First-principles data

A Li_Cd center in rock-salt CdO (under the most favorable growth conditions for the defect) was studied in r2SCAN with HSE06 band edges (remark: further charges may be stable), where its formation energy with Fermi level in mid gap equals 1.49 eV.
Within r2SCAN with HSE06 band edges, a F_S center in monoclinic IrSiS (space group #14) (under the most favorable growth conditions for the defect) (remark: further charges may be stable) is found to have a formation energy with Fermi level in mid gap of 2.29 eV.
An Al_Ti center in monoclinic Cu2TiTe3 (space group #12) (under the most favorable growth conditions for the defect) was studied in r2SCAN with HSE06 band edges, where its formation energy with Fermi level in mid gap equals 0.54 eV.
Within r2SCAN+rVV10 with HSE06 band edges, a v_Zn center in tetragonal Ag2ZnSiTe4 (space group #82) (under the most favorable growth conditions for the defect) (remark: further charges may be stable) is found to have a formation energy with Fermi level in mid gap of -0.01 eV.
Within r2SCAN with HSE06 band edges, a N_S center in cubic CdS (space group #216) (under the most favorable growth conditions for the defect) is found to have a formation energy with Fermi level in mid gap of 3.17 eV.
Within r2SCAN+rVV10 with HSE06 band edges, interstitial Li in antifluorite Na2Se (space group Fm-3m) (in the growth that favours it most) is found to have a formation energy with Fermi level in mid gap of -0.21 eV.
Within r2SCAN with HSE06 band edges, interstitial H in Ag25Bi3O18 (space group P-3) (in equilibrium with the phases into which the crystal would decompose) (remark: further charges may be stable) is found to have a formation energy with Fermi level in mid gap of 0.10 eV.
Within r2SCAN+rVV10 with HSE06 band edges, a Li_Mg center in tetragonal MgCdSn2As4 (space group #82) (under the most favorable growth conditions for the defect) is found to have a formation energy with Fermi level in mid gap of 0.55 eV.